Calculated properties

Within r2SCAN, BaPd2Si2 [Cmcm, orthorhombic] is found to have a magnitude of e²qQ/h at the Pd site of 139 MHz, a Pd NQR frequency ν_NQR (highest line) of 39.6 MHz, an EFG tensor eigenvalue V_zz for Si of 2.85 ×10²¹ V/m² and a Si quadrupolar asymmetry parameter η_Q of 0.37.
C19H12INO [P21, monoclinic] was studied in r²SCAN+rVV10, where its magnitude of e²qQ/h at the N site equals 1.49 MHz, its N NQR frequency ν_NQR (highest line) equals 1.19 MHz, its EFG tensor eigenvalue V_zz for I equals 108 ×10²¹ V/m², its I quadrupolar asymmetry parameter η_Q equals 0.09, its magnitude of e²qQ/h at the I site equals 1789 MHz and its I NQR frequency ν_NQR (highest line) equals 536 MHz.
Within r²SCAN+U, LaCrTeO6 [P-31c, trigonal] is found to have a magnitude of e²qQ/h at the Cr site of 3.63 MHz, a Cr NQR frequency ν_NQR (highest line) of 1.81 MHz, an EFG tensor eigenvalue V_zz for Te of 2.82 ×10²¹ V/m², a Te quadrupolar asymmetry parameter η_Q of 0.04, an EFG tensor eigenvalue V_zz for O of 9.57 ×10²¹ V/m² and an O quadrupolar asymmetry parameter η_Q of 0.57.
Ag2HgSnS4 [I-42m] was studied in r²SCAN+rVV10, where its magnitude of e²qQ/h at the S site equals 17.5 MHz and its S NQR frequency ν_NQR (highest line) equals 9.68 MHz.
GdNiGe3 [Cmmm, orthorhombic] was studied in r2SCAN, where its magnitude of e²qQ/h at the Ni site equals 14.4 MHz and its Ni NQR frequency ν_NQR (highest line) equals 7.22 MHz.
ScPdIn2 [I4/mmm] was studied in r2SCAN, where its magnitude of e²qQ/h at the Pd site equals 31.6 MHz and its Pd NQR frequency ν_NQR (highest line) equals 9.47 MHz.
Within r2SCAN, MgHfCo2 [P4/mmm, tetragonal] is found to have a magnitude of e²qQ/h at the Hf site of 759 MHz, a Hf NQR frequency ν_NQR (highest line) of 152 MHz, an EFG tensor eigenvalue V_zz for Co of -2.13 ×10²¹ V/m², a Co quadrupolar asymmetry parameter η_Q of 0.04, a magnitude of e²qQ/h at the Co site of 21.6 MHz and a Co NQR frequency ν_NQR (highest line) of 4.64 MHz.
Within r²SCAN+rVV10, Eu2GaI [P21/m] is found to have a magnitude of e²qQ/h at the I site of 61.1 MHz and an I NQR frequency ν_NQR (highest line) of 18.1 MHz.
Within r2SCAN, Ag3TcBr2F6 [C2/m, monoclinic] is found to have a magnitude of e²qQ/h at the Br site of 148 MHz and a Br NQR frequency ν_NQR (highest line) of 82.1 MHz.
Au4InGe [C2/m, monoclinic] was studied in r2SCAN, where its magnitude of e²qQ/h at the Ge site equals 34.8 MHz and its Ge NQR frequency ν_NQR (highest line) equals 5.34 MHz.
CaMg4Pd2 [P42/mnm, tetragonal] was studied in r2SCAN, where its magnitude of e²qQ/h at the Mg site equals 6.45 MHz, its Mg NQR frequency ν_NQR (highest line) equals 1.87 MHz, its EFG tensor eigenvalue V_zz for Pd equals 3.75 ×10²¹ V/m², its Pd quadrupolar asymmetry parameter η_Q equals 0.77, its magnitude of e²qQ/h at the Pd site equals 59.8 MHz and its Pd NQR frequency ν_NQR (highest line) equals 16.4 MHz.
Within r2SCAN, Pd2Cu8Zn [P-1, triclinic] is found to have a magnitude of e²qQ/h at the Zn site of 6.91 MHz and a Zn NQR frequency ν_NQR (highest line) of 1.98 MHz.
BaMg30CoO32 [P4/mmm, tetragonal] was studied in r²SCAN+U, where its magnitude of e²qQ/h at the Co site equals 130 MHz and its Co NQR frequency ν_NQR (highest line) equals 27.7 MHz.
Sc2MgAu4Ga [R-3m, rhombohedral] was studied in r2SCAN, where its magnitude of e²qQ/h at the Mg site equals 1.38 MHz, its Mg NQR frequency ν_NQR (highest line) equals 0.415 MHz, its EFG tensor eigenvalue V_zz for Ga equals 0.74 ×10²¹ V/m², its Ga quadrupolar asymmetry parameter η_Q equals 0.00, its magnitude of e²qQ/h at the Ga site equals 3.07 MHz and its Ga NQR frequency ν_NQR (highest line) equals 1.54 MHz.
Within r²SCAN+rVV10, Na2NbI6 [R-3] is found to have a magnitude of e²qQ/h at the Nb site of 92.9 MHz, a Nb NQR frequency ν_NQR (highest line) of 15.5 MHz, an EFG tensor eigenvalue V_zz for I of 27.4 ×10²¹ V/m², an I quadrupolar asymmetry parameter η_Q of 0.44, a magnitude of e²qQ/h at the I site of 455 MHz and an I NQR frequency ν_NQR (highest line) of 132 MHz.
Within r2SCAN, CsCuSc2S4 [Cmcm] is found to have a magnitude of e²qQ/h at the Cu site of 17.0 MHz, a Cu NQR frequency ν_NQR (highest line) of 8.80 MHz, an EFG tensor eigenvalue V_zz for Sc of 0.90 ×10²¹ V/m², a Sc quadrupolar asymmetry parameter η_Q of 0.78, a magnitude of e²qQ/h at the Sc site of 4.80 MHz and a Sc NQR frequency ν_NQR (highest line) of 0.961 MHz.
SrPd2Ge [Pmmn] was studied in r2SCAN, where its magnitude of e²qQ/h at the Pd site equals 184 MHz, its Pd NQR frequency ν_NQR (highest line) equals 55.2 MHz, its EFG tensor eigenvalue V_zz for Ge equals 6.52 ×10²¹ V/m², its Ge quadrupolar asymmetry parameter η_Q equals 0.30, its magnitude of e²qQ/h at the Ge site equals 30.9 MHz and its Ge NQR frequency ν_NQR (highest line) equals 5.11 MHz.
Within r²SCAN+rVV10, Cs2CrRhS4 [C2/c, monoclinic] is found to have a magnitude of e²qQ/h at the Cr site of 20.0 MHz, a Cr NQR frequency ν_NQR (highest line) of 10.7 MHz, an EFG tensor eigenvalue V_zz for Rh of 10.8 ×10²¹ V/m² and a Rh quadrupolar asymmetry parameter η_Q of 0.72.
ZnAl2Br8 [C2/m, monoclinic] was studied in r²SCAN+rVV10, where its magnitude of e²qQ/h at the Al site equals 4.98 MHz and its Al NQR frequency ν_NQR (highest line) equals 1.37 MHz.
Within r2SCAN, TaNb2Ir3 [P4/mmm, tetragonal] is found to have a magnitude of e²qQ/h at the Nb site of 6.57 MHz.
Ba2ZnMoN4 [Pmmn, orthorhombic] was studied in r2SCAN, where its magnitude of e²qQ/h at the Zn site equals 4.88 MHz, its Zn NQR frequency ν_NQR (highest line) equals 1.46 MHz, its EFG tensor eigenvalue V_zz for Mo equals -8.98 ×10²¹ V/m², its Mo quadrupolar asymmetry parameter η_Q equals 0.43, its magnitude of e²qQ/h at the Mo site equals 4.78 MHz and its Mo NQR frequency ν_NQR (highest line) equals 1.39 MHz.
PdAu2Zn [P4/mmm, tetragonal] was studied in r2SCAN, where its magnitude of e²qQ/h at the Zn site equals 3.13 MHz and its Zn NQR frequency ν_NQR (highest line) equals 0.939 MHz.
Within r2SCAN, Ti4Pd4Zn [I4/mmm, tetragonal] is found to have a magnitude of e²qQ/h at the Pd site of 46.0 MHz, a Pd NQR frequency ν_NQR (highest line) of 13.6 MHz, an EFG tensor eigenvalue V_zz for Zn of -1.58 ×10²¹ V/m², a Zn quadrupolar asymmetry parameter η_Q of 0.00, a magnitude of e²qQ/h at the Zn site of 4.65 MHz and a Zn NQR frequency ν_NQR (highest line) of 1.40 MHz.
Within r2SCAN, ScHfCuZn [P4mm, tetragonal] is found to have a magnitude of e²qQ/h at the Hf site of 809 MHz, a Hf NQR frequency ν_NQR (highest line) of 173 MHz, an EFG tensor eigenvalue V_zz for Cu of 0.41 ×10²¹ V/m², a Cu quadrupolar asymmetry parameter η_Q of 0.00, a magnitude of e²qQ/h at the Cu site of 2.20 MHz and a Cu NQR frequency ν_NQR (highest line) of 1.10 MHz.
Within r²SCAN+rVV10, SbICl6 [P-1, triclinic] is found to have a magnitude of e²qQ/h at the I site of 3264 MHz and an I NQR frequency ν_NQR (highest line) of 979 MHz.
Within r2SCAN, BaLa2CdO5 [I4/mcm] is found to have a magnitude of e²qQ/h at the La site of 28.8 MHz, a La NQR frequency ν_NQR (highest line) of 5.70 MHz, an EFG tensor eigenvalue V_zz for Cd of -12.3 ×10²¹ V/m² and a Cd quadrupolar asymmetry parameter η_Q of 0.00.
Li6Gd2UN6 [P-31m, trigonal] was studied in r2SCAN, where its magnitude of e²qQ/h at the Gd site equals 404 MHz, its Gd NQR frequency ν_NQR (highest line) equals 202 MHz, its EFG tensor eigenvalue V_zz for N equals -0.73 ×10²¹ V/m², its N quadrupolar asymmetry parameter η_Q equals 0.74, its magnitude of e²qQ/h at the N site equals 0.363 MHz and its N NQR frequency ν_NQR (highest line) equals 0.339 MHz.
Within r2SCAN, Ba2Pd6SiSb [R-3m, rhombohedral] is found to have a magnitude of e²qQ/h at the Sb site of 58.7 MHz and a Sb NQR frequency ν_NQR (highest line) of 17.6 MHz.
Within r²SCAN+U+rVV10, MnInBr3 [Pnma, orthorhombic] is found to have a magnitude of e²qQ/h at the In site of 43.9 MHz and an In NQR frequency ν_NQR (highest line) of 7.26 MHz.
Within r²SCAN+U, Cs2KNpF6 [R-3m, rhombohedral] is found to have a magnitude of e²qQ/h at the K site of 0.568 MHz, a K NQR frequency ν_NQR (highest line) of 0.284 MHz, an EFG tensor eigenvalue V_zz for F of -0.146 ×10²¹ V/m² and a F quadrupolar asymmetry parameter η_Q of 0.87.
CaPd2GaGe [P4/nmm, tetragonal] was studied in r2SCAN, where its magnitude of e²qQ/h at the Ga site equals 12.9 MHz, its Ga NQR frequency ν_NQR (highest line) equals 6.44 MHz, its EFG tensor eigenvalue V_zz for Ge equals -1.36 ×10²¹ V/m², its Ge quadrupolar asymmetry parameter η_Q equals 0.00, its magnitude of e²qQ/h at the Ge site equals 6.44 MHz and its Ge NQR frequency ν_NQR (highest line) equals 1.07 MHz.
CoGaAlO4 [P4122] was studied in r²SCAN+U, where its magnitude of e²qQ/h at the Ga site equals 12.1 MHz, its Ga NQR frequency ν_NQR (highest line) equals 6.04 MHz, its EFG tensor eigenvalue V_zz for Al equals -0.71 ×10²¹ V/m², its Al quadrupolar asymmetry parameter η_Q equals 0.09, its magnitude of e²qQ/h at the Al site equals 2.53 MHz and its Al NQR frequency ν_NQR (highest line) equals 0.759 MHz.